Formula & Space group & Theory & Volume of the unit cell (16 atoms) [Å³] \\
\hline
NbRhPtZn & F222 & SOGGA & 232.0 \\